Calculated properties

According to EAM (force field), Ta2CuAl (No. 123) (remark: doubtful: it relaxed to a cell whose proportions differ from the given one's by over 8%) has a cell volume of 62.20 Å³ and a number of formula units Z of 1.
According to LDA, Sc3AlN4 (No. 221) has a cell volume of 82.89 Å³ and a number of formula units Z of 1.
According to r²SCAN+rVV10, Cd2AsI (Pna21) has a cell volume (Z = 4) of 531.2 Å³.
At the PBEsol level, InCu5Ga2 (I4/mmm) shows a cell volume of 214.5 Å³ and a number of formula units Z of 2.
At the HSE06 level, Cu2HfSe3 (C2/m) shows a cell volume (Z = 4) of 505.8 Å³.
According to PBEsol, CuNiS2 (R3m) has a cell volume (hexagonal axes) of 175.3 Å³ and a number of atoms in the cell of 12.
At the r2SCAN level, BaPt2As2 (No. 12) shows a cell volume of 242.1 Å³, a number of formula units Z of 2 and a volume per atom of 24.21 Å³.
According to r²SCAN+U+rVV10, Mg3NiO4 (No. 221) has a cell volume of 73.60 Å³, a number of atoms in the cell of 8 and a volume per atom of 9.200 Å³.
At the r²SCAN-L level, Hf2RhPt3 (No. 99) shows a cell volume (Z = 1) of 103.0 Å³.
According to PBE, Lu2FeGa8 (No. 123) has a cell volume (11 atoms) of 193.8 Å³.
At the r²SCAN+rVV10 level, YC3N5 (No. 59) shows a cell volume of 215.3 Å³, a number of atoms in the cell of 18 and a volume per atom of 11.96 Å³.
At the PBEsol level, Sc4Si3GeO14 (No. 166) shows a cell volume (hexagonal axes) of 617.6 Å³, a number of formula units Z of 3 and a volume per atom of 9.358 Å³.
At the PBEsol level, MoWN2 (P-6m2) shows a cell volume of 120.2 Å³ and a number of atoms in the cell of 12.
According to PBEsol, Au2ZnGeS4 (I-42m) has a cell volume (Z = 2) of 331.6 Å³.
At the r2SCAN level, Ba4SnTeS4 (I4/mmm) shows a cell volume of 666.4 Å³ and a number of formula units Z of 2.
At the r2SCAN level, AgCuAlInTe4 (I-4) shows a cell volume (16 atoms) of 487.1 Å³.
At the PET-OMat-S (machine-learned potential) level, Sr3MgIn2 (No. 123) shows a cell volume of 208.6 Å³ and a number of formula units Z of 1.
According to r2SCAN, ZrSe2 (P21/c) has a cell volume (12 atoms) of 285.9 Å³ and a volume per atom of 23.83 Å³.
At the r2SCAN level, YMg3Pt2 (C2/m) shows a cell volume of 493.9 Å³ and a number of formula units Z of 4.
According to mBEEF, MgBe2ZnSe2S2 (P2) (remark: doubtful: the cell isn't fully relaxed) has a cell volume (8 atoms) of 152.7 Å³.
According to r2SCAN, Ta3Nb3CN5 (P4mm) has a cell volume of 131.4 Å³ and a number of formula units Z of 1.
At the r2SCAN level, RbVO2(OH)2 (No. 43) shows a cell volume (Z = 8) of 942.7 Å³.
At the MACE-MPA-0 (machine-learned potential) level, KNCO (No. 160) shows a cell volume (hexagonal axes, Z = 3) of 243.2 Å³.
According to PET-OMat-S (machine-learned potential), Mn3CoIn4 (No. 123) has a cell volume (Z = 1) of 135.6 Å³ and a volume per atom of 16.95 Å³.
At the SevenNet-0 (machine-learned potential) level, fluorite-type nickel disilicide shows a cell volume of 160.8 Å³ and a number of formula units Z of 4.
At the r2SCAN level, Cs2NaFe3As4 (No. 72) shows a cell volume (40 atoms) of 1160 Å³.
According to r²SCAN+rVV10, defect chalcopyrite CdAl2Te4 has a cell volume (14 atoms) of 451.8 Å³ and a volume per atom of 32.27 Å³.
At the PBE level, Er3CrGe2 (Pnma) shows a cell volume (24 atoms) of 530.2 Å³.
At the LDA level, In2BSb3 (No. 119) shows a cell volume of 330.0 Å³ and a number of atoms in the cell of 12.
According to r2SCAN, tetragonal thallium indium diselenide has a cell volume of 461.7 Å³ and a number of atoms in the cell of 16.
According to PBEsol, B2 PdIn has a cell volume of 34.22 Å³, a number of atoms in the cell of 2 and a volume per atom of 17.11 Å³.
At the GFN1-xTB (tight binding) level, Ga4P2AsSb (R3m) shows a cell volume (hexagonal axes) of 584.6 Å³ and a number of formula units Z of 3.